First-principles data

Calculations on chalcopyrite AGSe with r2SCAN yield a bulk over shear modulus of 3.33, a longitudinal sound speed of 3.79 km/s, a transverse sound speed of 1.75 km/s, a mean sound speed of 1.98 km/s, a Debye temperature of 202 K and a minimum lattice thermal conductivity of 0.48 W/(m K). When it is measured, the Debye temperature is 156 K (chalcopyrite).
With r2SCAN, we obtain for La2ZnRuO6 (R-3) a bulk over shear modulus of 2.89, a longitudinal sound speed of 5.91 km/s, a transverse sound speed of 2.88 km/s, a mean sound speed of 3.23 km/s, a Debye temperature of 416 K and a minimum lattice thermal conductivity of 1.2 W/(m K).
With r2SCAN, we obtain for Ba3Mg4Ge4 (Immm) a bulk over shear modulus of 1.32, a longitudinal sound speed of 4.39 km/s, a transverse sound speed of 2.69 km/s, a mean sound speed of 2.97 km/s, a Debye temperature of 297 K and a minimum lattice thermal conductivity of 0.61 W/(m K).
Calculations on TlV5Se8 (Cm) with r2SCAN yield a bulk over shear modulus of 1.78, a longitudinal sound speed of 4.02 km/s, a transverse sound speed of 2.28 km/s, a mean sound speed of 2.53 km/s, a Debye temperature of 272 K and a minimum lattice thermal conductivity of 0.62 W/(m K).